Computed values

Task: estimate the rVV10 result for a sheet of NdTe3 (space group Cmcm) (2 layers) (remark: doubtful).
Answer: cleaving energy 0.46 J m-2

Task: estimate the MACE-MPA-0+D3(BJ) (machine-learned potential) result for a 2D sheet of MoWS3Se (space group Cm, No. 8) (3-layer).
Answer: cleaving energy 0.51 J m-2

Q: What does optB86b-vdW give for a 2D sheet of GeGaSbSe (space group P3m1, No. 156) (layer count 1)?
A: The cleaving energy is 0.34 J m-2.

Task: estimate the rVV10 result for a 2D sheet of BiTe2 (space group C2/m, No. 12) (layer count 1).
Answer: cleaving energy 0.48 J m-2